First-principles data

Crystal  Space group  Theory  Unit cell volume [Å³]  Number of atoms in the cell
ReC<sub>2</sub>  No. 194  PET-OMAD-S (machine-learned potential)  55.12  6